DFT results

Compound & Space group & Theory & Unit cell volume [Å³] & Number of atoms in the cell & Volume per atom [Å³] \\
\hline
TmRh2Ge2 & I4/mmm & r²SCAN & 170.7 & 10 & 17.07 \\